{"compound": "Ni4FeO5", "space_group": "I4/m", "method": "r²SCAN+U", "unit cell volume (Z = 2) [Å³]": 187.2, "volume per atom [Å³]": 9.360}
{"compound": "Zr2PdIrCu2In2", "space_group": "P-4m2, tetragonal", "method": "HSE", "unit cell volume (Z = 1) [Å³]": 136.6}
{"compound": "SrCu2GeS4", "space_group": "I-42m", "method": "r²SCAN", "cell volume (16 atoms) [Å³]": 326.1, "volume per atom [Å³]": 20.38}
{"compound": "KNaCuAs (potassium sodium copper arsenide)", "space_group": "Pmmn, orthorhombic", "method": "r²SCAN", "volume of the conventional unit cell [Å³]": 389.8, "number of formula units Z": 4, "volume per atom [Å³]": 24.36}
{"compound": "Mo3N4", "space_group": "P21/c", "method": "r²SCAN", "unit cell volume [Å³]": 151.8, "number of formula units Z": 2, "volume per atom [Å³]": 10.84}
{"compound": "SrCa2O3 (strontium calcium oxide)", "space_group": "P-3m1, trigonal", "method": "r²SCAN", "unit cell volume (6 atoms) [Å³]": 89.22, "volume per atom [Å³]": 14.87}
{"compound": "TaNbP2 (tantalum niobium phosphide)", "space_group": "Cm, monoclinic", "method": "GGA-PBEsol", "unit-cell volume [Å³]": 372.6, "number of formula units Z": 6}
{"compound": "ScInTe3 (scandium indium telluride)", "space_group": "C2/m, monoclinic", "method": "HSEsol", "cell volume [Å³]": 646.4, "number of formula units Z": 4, "volume per atom [Å³]": 32.32}
{"compound": "PNH3F", "space_group": "P21/c", "method": "r²SCAN+D4", "volume of the unit cell [Å³]": 263.5, "number of formula units Z": 4}
{"compound": "half-Heusler lithium zinc arsenide", "method": "GGA-PBEsol", "cell volume V (Z = 4) [Å³]": 203.6}
{"compound": "RaAg2SiS4", "space_group": "Ama2, orthorhombic", "method": "HSE", "cell volume (32 atoms) [Å³]": 772.2}
{"compound": "K2AgBiF6 (potassium silver bismuth fluoride)", "space_group": "P21/c, monoclinic", "method": "r²SCAN", "conventional cell volume [Å³]": 360.6, "number of formula units Z": 2, "volume per atom [Å³]": 18.03}
{"compound": "rhombohedral BiAlO3", "space_group": "R3c, rhombohedral", "method": "r²SCAN", "cell volume V (hexagonal axes) [Å³]": 333.0, "number of formula units Z": 6, "volume per atom [Å³]": 11.10}
{"compound": "Ir2Rh4Al3Ge3 (iridium rhodium aluminum germanide)", "space_group": "Pmmm, orthorhombic", "method": "GGA-PBEsol", "unit cell volume (12 atoms) [Å³]": 164.3, "volume per atom [Å³]": 13.69}
{"compound": "Au3Al", "space_group": "I4/mcm", "method": "GGA-PBEsol", "volume of the conventional unit cell [Å³]": 264.4, "number of atoms in the cell": 16}
{"compound": "Cr5Ge3 (chromium germanide)", "space_group": "I4/mcm, tetragonal", "method": "GGA-PBEsol", "volume of the unit cell (Z = 4) [Å³]": 393.6}